DFT results

Crystal & Symmetry & System & Functional & Remark & Result \\
\hline
C14H18CuIN4S2 & #15 & - & r2SCAN+rVV10 & - & energy above hull 175 meV/atom; cohesive energy 4.60 eV/atom; density 1.98 g/cm³; formation energy with spin-orbit coupling -0.079 eV/atom \\
SnGa6In2 & #164 & - & DFT (r2SCAN) & - & interband ε2 (3 eV) 8.7; interband ε2 (5 eV) 1.8 \\
SnYb & #123 & - & DFT (r2SCAN) & - & mean Bader basin volume (Yb) 18.1 Å³; mean Bader basin volume (Sn) 34.7 Å³ \\
SnZn2SiN4 & #31 & antimony at the tin position, atomic chemical potentials pinned by the products of host decomposition & r2SCAN with HSE06 band edges & further charges may be stable & formation energy with Fermi level at valence band top (charge +1) -0.36 eV; formation energy with Fermi level at valence band top (charge -1) 4.64 eV \\